crystal  symmetry  case  theory  remark  result
cubic GdHg  Pm-3m  (1 1 0) facet  r2SCAN meta-GGA  on (110), next to Gd  r2SCAN NH3* dissociation barrier 1.09 eV; dissociative adsorption barrier of gas-phase NH3 (r2SCAN) 0.17 eV; r²SCAN co-adsorption energy of adjacent NH3 fragments -2.20 eV; TS energy for NH3 bond scission calculated with the r2SCAN meta-GGA 0.17 eV
orthorhombic B4HoNb  Pbam  (2 1 1) facet  r2SCAN meta-GGA  on (211), N next to Nb, H to B and Nb  r2SCAN NH3* dissociation barrier 0.68 eV; TS energy for NH3 bond scission calculated with the r2SCAN meta-GGA -0.56 eV